[SevenNet-0 (machine-learned potential)] monoclinic Bi2InSe4I [C2/m], I_i⁰ defect, 24-atom cell, from the pure elements: E_form = 0.7 eV
[PBEsol] SnIn2GeP4 [Fmm2], neutral In-on-Sn antisite, 32-atom cell, from the pure elements: E_form = -0.2 eV
[SevenNet-l3i5+D3(BJ) (machine-learned potential)] BaCdP2O7 [P-1], neutral P vacancy (site 1 of 2), 44-atom cell, from the pure elements: E_form = 10.8 eV
[r²SCAN] rhombohedral Mn3CoSi4 [R3], V_Co⁰ defect, Co-rich: E_form = 1.5 eV
[r²SCAN] famatinite-type Cu3AsSe4, V_Se⁰ defect, Se-rich: E_form = 1.1 eV
[TM] rhombohedral Zn2Cr3GaSe8 [R-3m], V_Se⁰ defect (next to 2 Cr, 1 Ga and 1 Zn), 28-atom cell, from the pure elements (remark: not the ground state; doubtful: it includes the strain energy of another functional's geometry): E_form = 3.2 eV
[r2SCAN+rVV10] orthorhombic MnCr2TeO8 [Cmmm], V_O⁰ defect (next to 2 Cr and 1 Te), 24-atom cell, from the pure elements (remark: not the ground state): E_form = 3.3 eV
[MACE-MPA-0+D3(BJ) (machine-learned potential)] GeSeTe [C2], neutral Se vacancy, 36-atom cell, from the pure elements: E_form = 1.0 eV